First-principles data

When Hg2Co2SF6 in Fd-3m is calculated with r²SCAN+U, the EFG V$_{zz}$ (Co) is 9.36 ×10²¹ V/m², the Co-site field-gradient asymmetry parameter is 0.02, the magnitude of the Co quadrupole coupling constant is 95.1 MHz, the maximum cobalt nuclear quadrupole resonance (NQR) frequency is 20.4 MHz, the EFG V$_{zz}$ (S) is 0.00 ×10²¹ V/m² and the EFG V$_{zz}$ (F) is 5.43 ×10²¹ V/m².
We ran DFT-r2SCAN on monoclinic Ga$_{2}$AgSc$_{2}$ in C2/m and found that its EFG V$_{zz}$ (Ag) is 7.05 ×10²¹ V/m² and its Ag-site field-gradient asymmetry parameter is 0.37.
When Y3NbRu4 in P4/mmm is calculated with DFT-r2SCAN, the EFG V$_{zz}$ (Nb) is 1.31 ×10²¹ V/m², the Nb-site field-gradient asymmetry parameter is 0.00, the magnitude of the Nb quadrupole coupling constant is 10.2 MHz and the maximum niobium nuclear quadrupole resonance (NQR) frequency is 1.69 MHz.
When SrPt2InSn in P4/nmm is calculated with DFT-r2SCAN, the EFG V$_{zz}$ (Sr) is 1.59 ×10²¹ V/m², the Sr-site field-gradient asymmetry parameter is 0.00, the magnitude of the Sr quadrupole coupling constant is 11.7 MHz, the maximum strontium nuclear quadrupole resonance (NQR) frequency is 1.95 MHz, the EFG V$_{zz}$ (In) is -1.97 ×10²¹ V/m² and the In-site field-gradient asymmetry parameter is 0.00.
We ran DFT-r2SCAN on monoclinic OsY$_{2}$LiO$_{6}$ in P2$_{1}$/c and found that its EFG V$_{zz}$ (Li) is -0.063 ×10²¹ V/m², its Li-site field-gradient asymmetry parameter is 0.90, its magnitude of the Li quadrupole coupling constant is 0.061 MHz, its maximum lithium nuclear quadrupole resonance (NQR) frequency is 0.035 MHz, its EFG V$_{zz}$ (Y) is -8.11 ×10²¹ V/m² and its Y-site field-gradient asymmetry parameter is 0.52.
We ran DFT-r2SCAN on tetragonal Al$_{4}$InBa$_{2}$Ge$_{3}$ in P-4m2 and found that its EFG V$_{zz}$ (Ba) is -0.96 ×10²¹ V/m², its Ba-site field-gradient asymmetry parameter is 0.25, its magnitude of the Ba quadrupole coupling constant is 5.48 MHz, its maximum barium nuclear quadrupole resonance (NQR) frequency is 2.77 MHz, its EFG V$_{zz}$ (In) is -11.8 ×10²¹ V/m² and its In-site field-gradient asymmetry parameter is 0.00.
When rhombohedral Hf$_{4}$MnS$_{8}$ in R-3m is calculated with DFT-r2SCAN, the EFG V$_{zz}$ (Mn) is 0.55 ×10²¹ V/m², the Mn-site field-gradient asymmetry parameter is 0.65, the magnitude of the Mn quadrupole coupling constant is 4.36 MHz and the maximum manganese nuclear quadrupole resonance (NQR) frequency is 1.22 MHz.
When tetragonal V$_{4}$EuCs$_{2}$O$_{12}$ in P4/mmm is calculated with DFT-r2SCAN, the EFG V$_{zz}$ (Cs) is -5.10 ×10²¹ V/m², the Cs-site field-gradient asymmetry parameter is 0.68, the magnitude of the Cs quadrupole coupling constant is 0.423 MHz, the maximum cesium nuclear quadrupole resonance (NQR) frequency is 0.086 MHz, the EFG V$_{zz}$ (V) is -3.78 ×10²¹ V/m² and the V-site field-gradient asymmetry parameter is 0.95.
When monoclinic RhSrBaO$_{3}$ in C2/m is calculated with DFT-r2SCAN, the EFG V$_{zz}$ (Ba) is -7.44 ×10²¹ V/m², the Ba-site field-gradient asymmetry parameter is 0.03, the magnitude of the Ba quadrupole coupling constant is 42.5 MHz, the maximum barium nuclear quadrupole resonance (NQR) frequency is 21.2 MHz, the EFG V$_{zz}$ (Sr) is 1.31 ×10²¹ V/m² and the Sr-site field-gradient asymmetry parameter is 0.74.
We ran DFT-r2SCAN on SrMgZnIn2 in I4mm and found that its EFG V$_{zz}$ (Sr) is 2.08 ×10²¹ V/m², its Sr-site field-gradient asymmetry parameter is 0.00, its magnitude of the Sr quadrupole coupling constant is 15.3 MHz, its maximum strontium nuclear quadrupole resonance (NQR) frequency is 2.55 MHz, its EFG V$_{zz}$ (Mg) is -1.05 ×10²¹ V/m² and its Mg-site field-gradient asymmetry parameter is 0.00.
When orthorhombic NbAg$_{3}$Te$_{2}$S$_{2}$ in Cmm2 is calculated with r²SCAN+rVV10, the EFG V$_{zz}$ (Nb) is 2.83 ×10²¹ V/m², the Nb-site field-gradient asymmetry parameter is 0.55, the magnitude of the Nb quadrupole coupling constant is 21.9 MHz, the maximum niobium nuclear quadrupole resonance (NQR) frequency is 3.55 MHz, the EFG V$_{zz}$ (Te) is 1.72 ×10²¹ V/m² and the Te-site field-gradient asymmetry parameter is 0.66.
When orthorhombic InZn$_{5}$Y$_{6}$ in Immm is calculated with DFT-r2SCAN, the EFG V$_{zz}$ (In) is -1.17 ×10²¹ V/m², the In-site field-gradient asymmetry parameter is 0.30, the magnitude of the In quadrupole coupling constant is 21.9 MHz and the maximum indium nuclear quadrupole resonance (NQR) frequency is 3.63 MHz.
When NiSbAs in Pmn21 is calculated with DFT-r2SCAN, the EFG V$_{zz}$ (Ni) is 0.48 ×10²¹ V/m², the Ni-site field-gradient asymmetry parameter is 0.40, the magnitude of the Ni quadrupole coupling constant is 1.89 MHz, the maximum nickel nuclear quadrupole resonance (NQR) frequency is 0.972 MHz, the EFG V$_{zz}$ (Sb) is 10.0 ×10²¹ V/m² and the Sb-site field-gradient asymmetry parameter is 0.48.
We ran DFT-r2SCAN on orthorhombic PdMg$_{5}$ in Cmmm and found that its EFG V$_{zz}$ (Pd) is -0.73 ×10²¹ V/m², its Pd-site field-gradient asymmetry parameter is 0.75, its magnitude of the Pd quadrupole coupling constant is 11.6 MHz and its maximum palladium nuclear quadrupole resonance (NQR) frequency is 3.19 MHz.
We ran r²SCAN+rVV10 on triclinic C$_{18}$H$_{18}$ClN$_{3}$O$_{4}$ in P1 and found that its EFG V$_{zz}$ (Cl) is 35.1 ×10²¹ V/m², its Cl-site field-gradient asymmetry parameter is 0.12, its magnitude of the Cl quadrupole coupling constant is 69.3 MHz and its maximum chlorine nuclear quadrupole resonance (NQR) frequency is 34.7 MHz.
We ran DFT-r2SCAN on hexagonal Al$_{3}$PtHf$_{3}$Ge$_{2}$ in P-62m and found that its EFG V$_{zz}$ (Hf) is -7.67 ×10²¹ V/m², its magnitude of the Hf quadrupole coupling constant is 625 MHz, its maximum hafnium nuclear quadrupole resonance (NQR) frequency is 129 MHz, its EFG V$_{zz}$ (Al) is -1.71 ×10²¹ V/m² and its Al-site field-gradient asymmetry parameter is 0.02.
We ran DFT-r2SCAN on monoclinic Ta$_{3}$GdO$_{9}$ in P2$_{1}$/m and found that its EFG V$_{zz}$ (Gd) is 11.5 ×10²¹ V/m², its Gd-site field-gradient asymmetry parameter is 0.22, its magnitude of the Gd quadrupole coupling constant is 353 MHz and its maximum gadolinium nuclear quadrupole resonance (NQR) frequency is 178 MHz.
We ran DFT-r2SCAN on trigonal Cs$_{3}$TmP$_{2}$O$_{8}$ in P-3m1 and found that its EFG V$_{zz}$ (P) is -1.74 ×10²¹ V/m² and its P-site field-gradient asymmetry parameter is 0.00.
We ran DFT-r2SCAN on monoclinic TiCuNaTeSe$_{2}$ in P2$_{1}$/m and found that its EFG V$_{zz}$ (Na) is 0.44 ×10²¹ V/m², its Na-site field-gradient asymmetry parameter is 0.19, its magnitude of the Na quadrupole coupling constant is 1.11 MHz, its maximum sodium nuclear quadrupole resonance (NQR) frequency is 0.560 MHz, its EFG V$_{zz}$ (Cu) is -0.48 ×10²¹ V/m² and its Cu-site field-gradient asymmetry parameter is 0.32.
We ran DFT-r2SCAN on AgIn4Bi in C2/m and found that its EFG V$_{zz}$ (Ag) is 5.59 ×10²¹ V/m², its Ag-site field-gradient asymmetry parameter is 0.23, its EFG V$_{zz}$ (Bi) is 12.8 ×10²¹ V/m², its Bi-site field-gradient asymmetry parameter is 0.93, its magnitude of the Bi quadrupole coupling constant is 130 MHz and its maximum bismuth nuclear quadrupole resonance (NQR) frequency is 20.1 MHz.
When monoclinic Pd$_{3}$NiHf$_{3}$As$_{4}$ in Pm is calculated with DFT-r2SCAN, the EFG V$_{zz}$ (Ni) is -2.25 ×10²¹ V/m², the Ni-site field-gradient asymmetry parameter is 0.46, the magnitude of the Ni quadrupole coupling constant is 8.81 MHz and the maximum nickel nuclear quadrupole resonance (NQR) frequency is 4.56 MHz.
We ran r²SCAN+rVV10 on sulvanite-type copper vanadium telluride and found that its EFG V$_{zz}$ (Cu) is -1.57 ×10²¹ V/m², its Cu-site field-gradient asymmetry parameter is 0.00, its magnitude of the Cu quadrupole coupling constant is 8.33 MHz, its maximum copper nuclear quadrupole resonance (NQR) frequency is 4.16 MHz, its EFG V$_{zz}$ (V) is 0.00 ×10²¹ V/m² and its EFG V$_{zz}$ (Te) is -5.81 ×10²¹ V/m².
We ran r²SCAN+rVV10 on monoclinic C$_{14}$H$_{4}$N$_{4}$O$_{2}$S$_{2}$ in P2$_{1}$/c and found that its EFG V$_{zz}$ (O) is -19.1 ×10²¹ V/m², its O-site field-gradient asymmetry parameter is 0.31, its magnitude of the O quadrupole coupling constant is 11.8 MHz, its maximum oxygen nuclear quadrupole resonance (NQR) frequency is 3.49 MHz, its EFG V$_{zz}$ (S) is 19.1 ×10²¹ V/m² and its S-site field-gradient asymmetry parameter is 0.17.
We ran DFT-r2SCAN on cubic Al$_{7}$Sr$_{6}$O$_{16}$ in I-43d and found that its EFG V$_{zz}$ (Sr) is -11.0 ×10²¹ V/m², its Sr-site field-gradient asymmetry parameter is 0.80, its magnitude of the Sr quadrupole coupling constant is 81.2 MHz and its maximum strontium nuclear quadrupole resonance (NQR) frequency is 12.8 MHz.
When Ba5LaIn6 in Immm is calculated with DFT-r2SCAN, the EFG V$_{zz}$ (La) is 9.04 ×10²¹ V/m², the La-site field-gradient asymmetry parameter is 0.80, the magnitude of the La quadrupole coupling constant is 45.0 MHz and the maximum lanthanum nuclear quadrupole resonance (NQR) frequency is 8.99 MHz.
We ran DFT-r2SCAN on monoclinic cesium fluorosulfonate in P2$_{1}$/c and found that its EFG V$_{zz}$ (Cs) is 1.62 ×10²¹ V/m², its Cs-site field-gradient asymmetry parameter is 0.78, its magnitude of the Cs quadrupole coupling constant is 0.134 MHz, its maximum cesium nuclear quadrupole resonance (NQR) frequency is 0.027 MHz, its EFG V$_{zz}$ (S) is 10.2 ×10²¹ V/m² and its S-site field-gradient asymmetry parameter is 0.03.
When Pr3RuCl3 (praseodymium ruthenium chloride) in No. 62 is calculated with r²SCAN+rVV10, the EFG V$_{zz}$ (Ru) is -20.3 ×10²¹ V/m², the Ru-site field-gradient asymmetry parameter is 0.10, the magnitude of the Ru quadrupole coupling constant is 226 MHz and the maximum ruthenium nuclear quadrupole resonance (NQR) frequency is 67.7 MHz.
We ran DFT-r2SCAN on orthorhombic Zn$_{3}$PdSr$_{2}$ in Pmm2 and found that its EFG V$_{zz}$ (Pd) is 6.72 ×10²¹ V/m², its Pd-site field-gradient asymmetry parameter is 0.06, its magnitude of the Pd quadrupole coupling constant is 107 MHz and its maximum palladium nuclear quadrupole resonance (NQR) frequency is 32.2 MHz.
We ran DFT-r2SCAN on triclinic Ag$_{3}$AsF$_{12}$ in P-1 and found that its EFG V$_{zz}$ (As) is -3.76 ×10²¹ V/m², its As-site field-gradient asymmetry parameter is 0.86, its magnitude of the As quadrupole coupling constant is 28.3 MHz and its maximum arsenic nuclear quadrupole resonance (NQR) frequency is 15.8 MHz.
When orthorhombic PtPdSb in Pnma is calculated with DFT-r2SCAN, the EFG V$_{zz}$ (Pd) is 3.31 ×10²¹ V/m², the Pd-site field-gradient asymmetry parameter is 0.52, the magnitude of the Pd quadrupole coupling constant is 52.8 MHz, the maximum palladium nuclear quadrupole resonance (NQR) frequency is 15.1 MHz, the EFG V$_{zz}$ (Sb) is 17.5 ×10²¹ V/m² and the Sb-site field-gradient asymmetry parameter is 0.19.
When ZnFeGeO4 in P4122 is calculated with r²SCAN+U, the EFG V$_{zz}$ (Ge) is 0.88 ×10²¹ V/m², the Ge-site field-gradient asymmetry parameter is 0.34, the magnitude of the Ge quadrupole coupling constant is 4.19 MHz and the maximum germanium nuclear quadrupole resonance (NQR) frequency is 0.691 MHz.
When tetragonal SnCa$_{3}$S$_{4}$ in P4/mmm is calculated with DFT-r2SCAN, the EFG V$_{zz}$ (Sn) is 5.80 ×10²¹ V/m² and the Sn-site field-gradient asymmetry parameter is 0.00.